Calculated properties

Al₄CoSc₂Si₂ [I4/mmm]
functional: r2SCAN meta-GGA
formation energy relative to the convex hull: 0.0 meV atom⁻¹
atomisation energy per atom: 4.64 eV per atom
electronic DOS g(E_F): 0.23 per eV per atom
unrenormalized Sommerfeld coefficient γ_0: 4.95 mJ/(mol K²)
theoretical density: 3.52 g/cm^3